Computed values

r2SCAN+rVV10 predicts that amorphous Ga63Zn32Mg5 oxide (remark: a learned potential made the glass) has a mean Z*_Ga of 2.86 e, a mean Z*_Mg of 2.13 e, a mean Z*_O of -1.96 e and a mean Z*_Zn of 2.10 e.